BEEF-vdW run on Zn2MgBeTe4 [P-42m] finished: mh* (harmonic average over directions) = 0.389 m₀, GH = 21.04 GPa, Young's modulus (Voigt–Reuss–Hill average) = 54.08 GPa, highest Γ-point phonon frequency of the simulation cell = 389.9 cm^-1, excess enthalpy over a mechanical mixture of P-43m BeZn3Te4 and P-43m BeMg3Te4 = 9.653 meV per atom, Voigt-Reuss-Hill Poisson ratio ν_VRH = 0.285
r²SCAN with HSE06 band edges run on InAuS [P21/c], interstitial In finished: (0/+) thermodynamic transition level above the valence band edge = 1.37 eV, (0/+) thermodynamic transition level below the conduction band edge = 0.02 eV
GW (G0W0@r²SCAN) run on stillwellite-type LBGO [P31] finished: quasi-particle pole strength at the valence band top = 0.80, quasiparticle weight at the conduction band minimum = 0.84
r²SCAN+U run on V2InO6 [P-1], at a temperature of 600 K finished: upper cut-off frequency enclosing 50% of the integrated spectral thermal conductivity κ(ω) = 63 cm^-1, upper cut-off frequency enclosing 90% of the integrated spectral thermal conductivity κ(ω) = 374 cm^-1
r2SCAN run on BiPd6Ba2 [C2/m] finished: Bi NQCC (absolute value) = 40.3 MHz, highest ν_NQR(Bi) = 6.51 MHz
r²SCAN+rVV10 with HSE06 band edges run on MoSe2/MoS2 heterobilayer finished: conduction band offset Ec(MoSe2) − Ec(MoS2) = 0.336 eV
r2SCAN run on RuTa2 [I4/mmm], (103) face finished: work function Φ = 4.56 eV
r2SCAN run on Mg2Sr2Ba [P4/mbm] finished: Fermi-level DOS projected onto Ba 5d orbitals (per eV per Ba atom) = 0.98, Fermi-level DOS projected onto Sr 4d orbitals (per eV per Sr atom) = 0.97
r²SCAN with HSE06 band edges run on Ga2MgSiN4 [I-42m], antisite Mg on the Ga sublattice (remark: further charges may be stable) finished: zero-phonon line for electron capture in charge state 0 = 3.42 eV, relaxation energy for electron capture in charge state 0 = 0.58 eV, avg. phonon energy (e⁻ capture at q = 0) = 74 meV, S (Huang–Rhys, lower bound) for e⁻ capture at q = 0 = 7.8, classical barrier for nonradiative electron capture in the 0 charge state = 3.45 eV, emission peak energy for radiative electron capture in charge state 0 = 2.83 eV
r²SCAN's harmonic phonons, and in part a learned potential's expansion of a structure that it relaxed and DFT didn't run on cubic BAs [F-43m] finished: band-gap ZPR with r2SCAN phonons = -90 meV, band gap renormalization at room temperature relative to the static lattice (r2SCAN phonons) = -115 meV, temperature coefficient of the bandgap dE_g/dT around 300 K using r2SCAN phonons = -0.164 meV/K
r²SCAN+rVV10 run on Sn2SeBr2 [R-3m] finished: net magnetization = 0.00 μB/atom
SevenNet-l3i5 (machine-learned potential) run on Ga2MoTi3 [Cmmm] finished: softest optical mode frequency at q = 0 (negative if unstable) = 52.58 cm^-1
r²SCAN with HSE06 band edges run on tribarium silicate (Ba3SiO5) [I4/mcm], interstitial O, in the growth environment that most promotes this defect (remark: further charges may be stable) finished: formation energy (charge 0, Fermi level at VBM) = 1.22 eV, formation energy (charge -1, Fermi level at VBM) = 4.61 eV, formation energy (charge -2, Fermi level at VBM) = 6.59 eV
r²SCAN+rVV10 run on NbKSe2 [P63/mmc] finished: formation energy from the elements = -1.20 eV per atom
r²SCAN+rVV10 run on Pb2HgBr4 [C2/m], (001) face, film 21.7 angstroms in thickness finished: surface energy σ = 0.31 J m⁻²
r²SCAN+U with independent particles and r²SCAN+U's gap run on CuV5O12 [C2] finished: difference in optical absorption threshold between polarizations = 0.34 eV, independent-particle electronic dielectric constant = 6.88, absorption coefficient at 589 nm = 16.58 per μm, theoretical maximum solar cell efficiency for a film 30 nm thick = 4.81 %